Calculated properties

- Ni<sub>3</sub>TlPbS<sub>2</sub> (R-3m): r²SCAN average volume per atom 17.5 Å^3/atom
- Zr<sub>5</sub>S<sub>4</sub> (I4/m), +1.5% biaxial strain parallel to (001): HSE06 mean density of states in a window of roughly ±0.2 eV centred on E<sub>F</sub> 0.500 states/eV per atom
- CuPtSe4 (C2/m): r²SCAN+rVV10 ω<sub>p</sub> 4.30 eV, root-mean-square Fermi velocity 5.74 ×10⁵ m/s, interconnect figure of merit ρλ 16.3 ×10⁻¹⁶ Ω m², lowest free-carrier plasma energy 2.86 eV, maximum Drude plasma frequency 5.14 eV, ρ × λ (best axis) 12.2 ×10⁻¹⁶ Ω m²
- Ce<sub>3</sub>Y<sub>2</sub>ThN<sub>6</sub> (C2/m): r²SCAN magnitude of the Ce spin magnetic moment with spin-orbit coupling 0.62 μ_B